Simulation summary

[r2SCAN+rVV10] Fm-3m TiN(100) on C2/c Li3TaO4(001) (remark: this method failed a lab check: work of separation): work per unit area to separate the interface into two free surfaces = 2.51 J/m2
[DFT-r2SCAN] ScNbRu2 (Pmma): intensity reflection coefficient at 450 nm = 56 %, intensity reflection coefficient at 550 nm = 57 %, intensity reflection coefficient at 633 nm = 58 %, intensity reflection coefficient at 650 nm = 58 %
[DFT-r2SCAN] monoclinic Hf2PtP (P2_1/m, #11): G-modulus = 86.8 GPa, Young modulus = 224 GPa, Poisson ratio = 0.29, ρ = 13.6 g/cm3, modulus of hydrostatic compression = 179 GPa, universal anisotropy = 0.53
[DFT-r2SCAN] monoclinic SrY2Si3O10 (P2_1/m, #11): electron occupation of the 4d subshell per yttrium atom = 1.1, mean energy of the filled yttrium 4d states measured from the valence band edge = -2.83 eV, electron occupation of the 3p subshell per silicon atom = 0.9, mean energy of the filled silicon 3p states measured from the valence band edge = -4.02 eV, electron occupation of the 2p subshell per oxygen atom = 5.1, mean energy of the filled oxygen 2p states measured from the valence band edge = -2.34 eV